Calculated properties

crystal & symmetry & experiment & functional & remark & result \\
\hline
LaZn7Al5 & Imm2 & - & r2SCAN meta-GGA & - & energy above hull 66 meV/atom; cohesive energy 2.64 eV/atom; states at Fermi level 0.33 per eV per atom; unenhanced Sommerfeld coefficient 10.1 mJ/(mol K²); density 5.55 g/cm³ \\
SiNF & Pmn21 & - & r2SCAN+rVV10 & - & vibrational entropy (50 K) 2.1 J/(mol K); vibrational entropy (100 K) 9.0 J/(mol K); vibrational entropy (200 K) 25.8 J/(mol K); vibrational entropy (298 K) 41.4 J/(mol K); vibrational entropy (600 K) 79.8 J/(mol K); vibrational entropy (1000 K) 114.0 J/(mol K) \\
AlB2-type MnB2 & P6/mmm & heat capacity 53.6 J/(mol K) (hexagonal, 298.15 K) & r2SCAN, quasi-harmonic to first order, at constant pressure, with the electrons' part, if any & - & heat capacity at constant pressure at 300 K by r2SCAN 48.9 J/(mol K) \\
leningradite (PbCu3V2O8Cl2) & - & - & r2SCAN meta-GGA & - & vibrational entropy (50 K) 42 J/(mol K); vibrational entropy (100 K) 123 J/(mol K); vibrational entropy (200 K) 274 J/(mol K); vibrational entropy (298 K) 390 J/(mol K); vibrational entropy (600 K) 632 J/(mol K); vibrational entropy (1000 K) 827 J/(mol K) \\
TiMn2P2 & #139 & - & PBEsol+DMFT & - & electronic heat capacity coefficient γ 16.285 mJ/(mol K²) \\
Cs2Tl3Bi & #15 & - & r2SCAN meta-GGA & - & energy above hull 25 meV/atom; cohesive energy 1.93 eV/atom; states at Fermi level 0.38 per eV per atom; unenhanced Sommerfeld coefficient 5.34 mJ/(mol K²); density 6.71 g/cm³; formation energy with spin-orbit coupling -0.317 eV/atom \\
TmCoIn5 & #123 & - & r2SCAN meta-GGA & - & isochoric heat capacity (50 K) 79.8 J/(mol K); isochoric heat capacity (100 K) 137.2 J/(mol K); isochoric heat capacity (200 K) 163.8 J/(mol K); isochoric heat capacity (298 K) 169.4 J/(mol K); isochoric heat capacity (600 K) 173.6 J/(mol K); isochoric heat capacity (1000 K) 174.3 J/(mol K) \\
CrCo5 & #12 & - & PBEsol+DMFT & - & electronic heat capacity coefficient γ 39.744 mJ/(mol K²) \\
ScTi2N3 & #71 & - & PBEsol+DMFT & - & electronic heat capacity coefficient γ 5.922 mJ/(mol K²) \\
ErRhB4 & #55 & - & r2SCAN meta-GGA & - & energy above hull 0.0 meV/atom; states at Fermi level 0.22 per eV per atom; unenhanced Sommerfeld coefficient 3.06 mJ/(mol K²); density 8.67 g/cm³ \\
Pt12InSn3 & #123 & - & r2SCAN meta-GGA & - & energy above hull 0.0 meV/atom; cohesive energy 5.43 eV/atom; states at Fermi level 0.39 per eV per atom; unenhanced Sommerfeld coefficient 14.6 mJ/(mol K²); density 17.94 g/cm³; formation energy with spin-orbit coupling -0.375 eV/atom \\
TiV3W2 & #164 & - & r2SCAN meta-GGA & - & energy above hull 68 meV/atom; cohesive energy 5.76 eV/atom; states at Fermi level 0.52 per eV per atom; unenhanced Sommerfeld coefficient 7.38 mJ/(mol K²); density 10.54 g/cm³; formation energy with spin-orbit coupling 0.015 eV/atom \\
V23C6 & Fm-3m & - & r2SCAN meta-GGA & - & isochoric heat capacity (50 K) 58 J/(mol K); isochoric heat capacity (100 K) 244 J/(mol K); isochoric heat capacity (200 K) 487 J/(mol K); isochoric heat capacity (298 K) 592 J/(mol K); isochoric heat capacity (600 K) 684 J/(mol K); isochoric heat capacity (1000 K) 710 J/(mol K) \\
Co7Sn & #225 & - & PBEsol+DMFT & - & electronic heat capacity coefficient γ 120.96 mJ/(mol K²) \\
EuRh3B2 & #191 & - & r2SCAN meta-GGA & - & energy above hull 0.0 meV/atom; cohesive energy 5.82 eV/atom; states at Fermi level 0.42 per eV per atom; unenhanced Sommerfeld coefficient 6.00 mJ/(mol K²); density 10.04 g/cm³ \\
Zr3Ag2Zn & P4/mmm & - & r2SCAN meta-GGA & - & energy above hull 104 meV/atom; cohesive energy 4.13 eV/atom; states at Fermi level 0.68 per eV per atom; unenhanced Sommerfeld coefficient 9.66 mJ/(mol K²); density 7.84 g/cm³ \\
3R-Nb2CS2 & - & - & r2SCAN+rVV10 & - & vibrational entropy (50 K) 5.0 J/(mol K); vibrational entropy (100 K) 24.0 J/(mol K); vibrational entropy (200 K) 69.5 J/(mol K); vibrational entropy (298 K) 107.0 J/(mol K); vibrational entropy (600 K) 185.0 J/(mol K); vibrational entropy (1000 K) 246.5 J/(mol K) \\
Sr4MgRh3O12 & #229 & - & r2SCAN meta-GGA & - & energy above hull 37 meV/atom; cohesive energy 4.95 eV/atom; states at Fermi level 0.31 per eV per atom; unenhanced Sommerfeld coefficient 14.8 mJ/(mol K²); density 5.96 g/cm³ \\
Ag3Sn2GeTe6 & #12 & - & r2SCAN+rVV10 & - & energy above hull 8 meV/atom; cohesive energy 3.11 eV/atom; states at Fermi level 0.24 per eV per atom; unenhanced Sommerfeld coefficient 7.0 mJ/(mol K²); density 7.32 g/cm³; formation energy with spin-orbit coupling -0.145 eV/atom \\
SeO2 & P212121 & SeO2 (tetragonal, P42/mbc): heat capacity 58.1 J/(mol K) (298.15 K), standard entropy 66.7 J/(mol K) (298.15 K) & DFT (PBEsol) & - & lowest optical phonon at the zone centre (negative if imaginary) 52.60 cm⁻¹; mean linear thermal expansion coefficient at 300 K 37.14 10⁻⁶/K; mean Grüneisen parameter at 300 K 0.854; heat capacity at constant pressure at 300 K 59.67 J/(mol K); entropy at 298.15 K 71.01 J/(mol K) \\
C4H6CdO2S4 & #15 & - & r2SCAN+rVV10 & - & isochoric heat capacity (50 K) 63 J/(mol K); isochoric heat capacity (100 K) 122 J/(mol K); isochoric heat capacity (200 K) 184 J/(mol K); isochoric heat capacity (298 K) 221 J/(mol K); isochoric heat capacity (600 K) 299 J/(mol K); isochoric heat capacity (1000 K) 352 J/(mol K) \\
GaSi23 & #223 & - & r2SCAN meta-GGA & - & vibrational entropy (50 K) 58 J/(mol K); vibrational entropy (100 K) 149 J/(mol K); vibrational entropy (200 K) 355 J/(mol K); vibrational entropy (298 K) 533 J/(mol K); vibrational entropy (600 K) 907 J/(mol K); vibrational entropy (1000 K) 1202 J/(mol K) \\
TaReP2 & #187 & - & r2SCAN, harmonic, at constant volume & - & harmonic heat capacity at 298 K by r2SCAN 86.8 J/(mol K) \\
Fe2InSnO6 & #1 & - & r2SCAN+U & - & vibrational entropy (50 K) 10 J/(mol K); vibrational entropy (100 K) 42 J/(mol K); vibrational entropy (200 K) 122 J/(mol K); vibrational entropy (298 K) 192 J/(mol K); vibrational entropy (600 K) 344 J/(mol K); vibrational entropy (1000 K) 466 J/(mol K) \\
CaY3Pt2 & #26 & - & r2SCAN meta-GGA & - & energy above hull 19 meV/atom; cohesive energy 5.24 eV/atom; states at Fermi level 0.97 per eV per atom; unenhanced Sommerfeld coefficient 13.80 mJ/(mol K²); density 7.59 g/cm³; formation energy with spin-orbit coupling -0.933 eV/atom \\
Sr3Pd4Al4 & #71 & - & r2SCAN meta-GGA & - & energy above hull 52 meV/atom; cohesive energy 3.96 eV/atom; states at Fermi level 0.37 per eV per atom; unenhanced Sommerfeld coefficient 9.7 mJ/(mol K²); density 5.72 g/cm³ \\
Hf2MoO6 & #2 & - & r2SCAN+U & - & vibrational entropy (50 K) 8.1 J/(mol K); vibrational entropy (100 K) 35.1 J/(mol K); vibrational entropy (200 K) 99.9 J/(mol K); vibrational entropy (298 K) 160.2 J/(mol K); vibrational entropy (600 K) 293.4 J/(mol K); vibrational entropy (1000 K) 402.3 J/(mol K) \\
Zr4WMn5 & #123 & - & PBEsol+DMFT & - & electronic heat capacity coefficient γ 31.25 mJ/(mol K²) \\
Ca2Ni4SnSb3 & #115 & - & r2SCAN meta-GGA & - & energy above hull 25 meV/atom; cohesive energy 3.90 eV/atom; states at Fermi level 0.50 per eV per atom; unenhanced Sommerfeld coefficient 11.9 mJ/(mol K²); density 6.78 g/cm³; formation energy with spin-orbit coupling -0.526 eV/atom \\
TiNbMo2 & #225 & - & DFT (PBEsol) & - & lowest optical phonon at the zone centre (negative if imaginary) 180.3 cm⁻¹; mean linear thermal expansion coefficient at 300 K 6.897 10⁻⁶/K; mean Grüneisen parameter at 300 K 1.708; heat capacity at constant pressure at 300 K 97.04 J/(mol K); entropy at 298.15 K 122.28 J/(mol K) \\
Hf3NiPd3As4 & #6 & - & r2SCAN meta-GGA & - & energy above hull 18 meV/atom; cohesive energy 5.14 eV/atom; states at Fermi level 0.09 per eV per atom; unenhanced Sommerfeld coefficient 2.3 mJ/(mol K²); density 10.55 g/cm³; formation energy with spin-orbit coupling -0.815 eV/atom \\
SiO2–Y2O3–B2O3 glass (82.4 mol% SiO2, 9.4 mol% Y2O3, 8.2 mol% B2O3) & - & - & r2SCAN+rVV10 & a learned potential made the glass & vibrational entropy at 300 K 1.83 k_B per atom; zero-point energy 101 meV/atom \\